Calculated properties

Crystal  Space group  Theory  Volume of the conventional unit cell (hexagonal axes, 36 atoms) [Å³]
Y2ScCu9  R-3m, No. 166  DFT (r2SCAN)  546.5